DFT results

ordered MgSe0.8S0.2 in Immm, substitutional Fe impurity at the Mg site, site 4i at 0 0 0.2 by r²SCAN with HSE06 band edges -> zero phonon line (electron capture at charge +1) 1.86 eV, relaxation energy (electron capture at charge +1) 0.38 eV, mean phonon energy (electron capture at charge +1) 29 meV, lower bound on the Huang Rhys factor (electron capture at charge +1) 12.9, classical barrier to nonradiative capture (electron capture at charge +1) 1.47 eV, emission peak if radiative (electron capture at charge +1) 1.49 eV
CrAu6In in P4/mmm, spins alternating (110) planes by r2SCAN -> calculated band gap 0.0 eV
KMn3Fe2O8(OH)3 in P6_3/m by r²SCAN+U -> bulk modulus 126 GPa
Ca4La6IrPd39Al10 in Pmmm by r2SCAN -> bulk modulus 125 GPa
La2O2Te in I4/mmm, O antisite on the Te site by DD-RSH-CAM -> transition level above valence band (+2/0) 0.89 eV, transition level below conduction band (+2/0) 2.17 eV, transition level above valence band (0/-1) 2.74 eV, transition level below conduction band (0/-1) 0.31 eV
YFeTeO6 in P-31c, at 600 K by r²SCAN+U -> lattice thermal conductivity 4.7 W/(m K), isotopically pure lattice thermal conductivity 4.7 W/(m K), lattice thermal conductivity in 100 nm grains 3.6 W/(m K), lattice thermal diffusivity 1.5 mm²/s, isochoric heat capacity 3.06 MJ/(m³ K), heat capacity weighted anharmonic linewidth percent of frequency 2.8
TaRh5Ga4 in P4/mmm by HSEsol -> density of states within about 0.4 eV of the Fermi level 0.247 states/eV per atom
La3Ni2Sn7 in Cmmm, -1.6% uniaxial strain along [010] by r2SCAN -> volume 25 Å³ per atom
LaCr2C2 in Fddd by r2SCAN -> largest spin moment within a sphere 1.64 μB, best other order less best altermagnet -152 meV per magnetic atom
Li4Cr3Ti3Sn2O16 in Cm by r²SCAN+U -> magnetic moment 0.1 μB per atom
Bi3ScO6 in R-3, substitutional Sn impurity at the Bi site by r²SCAN with HSE06 band edges -> transition level above valence band (+1/-1) 2.19 eV, transition level below conduction band (+1/-1) 1.27 eV
In2Al4AsSb5 in P3m1 by r²SCAN+SOC -> calculated band gap 0.0 eV
V5Rh6Zn in Immm by r2SCAN -> plasma frequency 2.75 eV, rms Fermi velocity 2.70 ×10⁵ m/s, resistivity times mean free path 19.2 ×10⁻¹⁶ Ω m², lowest plasma frequency 1.95 eV, highest plasma frequency 3.25 eV, resistivity times mean free path along best axis 13.0 ×10⁻¹⁶ Ω m²
HfTi2Ni3PdAs4 in Pm by r2SCAN -> formation energy -0.8 eV per atom
LiTi(CO3)(PO4) in P21 by r2SCAN -> electron effective mass 7.50 electron masses
Mg2PdIn in P4/mmm by r2SCAN -> plasma energy (a) 7.1 eV, plasma energy (c) 7.1 eV
NaPd3H2 in Cmmm by r2SCAN -> electrons per atom (filled shells, Pd 4d) 9.5, band centre from the Fermi level (filled shells, Pd 4d) -2.52 eV, electrons per atom (filled shells, H 1s) 1.1, band centre from the Fermi level (filled shells, H 1s) -6.96 eV
CaS2 in Pna2_1 by HSE06+BSE -> binding energy of the lowest direct exciton 0.436 eV, refractive index at 589 nm with excitons 2.628
Ag2GaBSe4 in I-4 by r²SCAN + spin-orbit coupling -> valence spin splitting 69 meV, valence spin splitting coefficient α 0.50 eV Å, conduction spin splitting 0.00 meV
Cr2AlC in R-3m by r2SCAN -> vibrational free energy (50 K) 64 meV/atom, vibrational free energy (100 K) 63 meV/atom, vibrational free energy (200 K) 55 meV/atom, vibrational free energy (298 K) 39 meV/atom, vibrational free energy (600 K) -46 meV/atom, vibrational free energy (1000 K) -215 meV/atom
Ba5Ag2F12 in C2/m by r2SCAN -> nearest neighbours (Ag–F) 2.36 Å, nearest neighbours (Ba–F) 2.51 Å
Ti3Ru in Pm-3n by PET-MAD-S 1.6 (machine-learned potential) (remark: doubtful: the cell is unstable against strain in DFT) -> shear modulus (Hill average) 6.62 GPa, Young's modulus (Hill average) 19.55 GPa, elastic constant C11 168.1 GPa, elastic constant C12 126.6 GPa, elastic constant C44 2.29 GPa, Poisson's ratio (Hill average) 0.477
PtPdZn in I4mm by PBEsol -> lowest optical phonon at the zone centre (negative if imaginary) 113.2 cm⁻¹, resistivity from phonons at 300 K (in the basal plane) 3.362 μΩ cm, resistivity from phonons at 300 K (along c) 5.428 μΩ cm, electron-phonon coupling constant λ 0.165, electrons' mean free path at 300 K 23.44 nm
PbSn4CdSe6 in P2/m by HSE06 (remark: doubtful: it includes the strain energy of another functional's geometry) -> formation energy -0.5 eV per atom